Simulation summary

Within r2SCAN+rVV10, glassy Al₂O₃-SiO₂-SrO (molar ratio 63.9:27.9:8.2) (remark: a learned potential made the glass) is found to have a Cahill-Pohl minimum thermal conductivity at 300 K of 1.3 W/(m K), a Cahill-Pohl minimum thermal conductivity at high temperature of 1.7 W/(m K), a longitudinal speed of sound of 7.35 km/s and a transverse speed of sound of 4.07 km/s.
Within r2SCAN+rVV10, glassy Te₅₃Si₃₇Ge₁₀ (remark: a learned potential made the glass; its conductivities tend to be high) is found to have a Cahill-Pohl minimum thermal conductivity at 300 K of 0.30 W/(m K), a Cahill-Pohl minimum thermal conductivity at high temperature of 0.31 W/(m K), a longitudinal speed of sound of 2.67 km/s and a transverse speed of sound of 1.50 km/s.
Within r2SCAN+rVV10, amorphous Hf36Nb29Y29Si6 oxide (remark: a learned potential made the glass) is found to have a Cahill-Pohl minimum thermal conductivity at 300 K of 0.94 W/(m K), a Cahill-Pohl minimum thermal conductivity at high temperature of 1.1 W/(m K), a longitudinal speed of sound of 5.12 km/s and a transverse speed of sound of 2.65 km/s.
Within r2SCAN+rVV10, glassy Hf₀.₆₆Zr₀.₃₄O₂ (remark: a learned potential made the glass) is found to have a Cahill-Pohl minimum thermal conductivity at 300 K of 0.93 W/(m K), a Cahill-Pohl minimum thermal conductivity at high temperature of 1.0 W/(m K), a longitudinal speed of sound of 4.99 km/s and a transverse speed of sound of 2.56 km/s.
glassy ZrO₂-Nb₂O₅ (molar ratio 75:25) was studied in r2SCAN+rVV10 (remark: a learned potential made the glass), where its Cahill-Pohl minimum thermal conductivity at 300 K equals 0.99 W/(m K), its Cahill-Pohl minimum thermal conductivity at high temperature equals 1.1 W/(m K), its longitudinal speed of sound equals 5.37 km/s and its transverse speed of sound equals 2.84 km/s.
Within r2SCAN+rVV10, glassy ZnO-WO₃-Ga₂O₃ (molar ratio 68.1:22:9.9) (remark: a learned potential made the glass) is found to have a Cahill-Pohl minimum thermal conductivity at 300 K of 0.80 W/(m K), a Cahill-Pohl minimum thermal conductivity at high temperature of 0.87 W/(m K), a longitudinal speed of sound of 4.20 km/s and a transverse speed of sound of 2.18 km/s.
glassy Al₂O₃-SiO₂-B₂O₃ (molar ratio 41.1:45:14) was studied in r2SCAN+rVV10 (remark: a learned potential made the glass), where its Cahill-Pohl minimum thermal conductivity at 300 K equals 1.2 W/(m K), its Cahill-Pohl minimum thermal conductivity at high temperature equals 1.4 W/(m K), its longitudinal speed of sound equals 6.43 km/s and its transverse speed of sound equals 3.72 km/s.
Within r2SCAN+rVV10, glassy Se₄₃Si₃₂Ge₂₅ (remark: a learned potential made the glass; its conductivities tend to be high) is found to have a Cahill-Pohl minimum thermal conductivity at 300 K of 0.46 W/(m K), a Cahill-Pohl minimum thermal conductivity at high temperature of 0.48 W/(m K), a longitudinal speed of sound of 3.51 km/s and a transverse speed of sound of 2.01 km/s.
glassy TiO₂-Bi₂O₃ (molar ratio 76.5:23.5) was studied in r2SCAN+rVV10 (remark: a learned potential made the glass), where its Cahill-Pohl minimum thermal conductivity at 300 K equals 0.82 W/(m K), its Cahill-Pohl minimum thermal conductivity at high temperature equals 0.90 W/(m K), its longitudinal speed of sound equals 4.41 km/s and its transverse speed of sound equals 2.34 km/s.